According to r2SCAN+rVV10, C17H14CoN2O4 [P-1, triclinic] has a valence-band separation Ev1 − Ev2 within the VBM spin channel of 0.01 eV and an energy spacing ΔE between the α- and β-spin valence-band tops of 0.52 eV.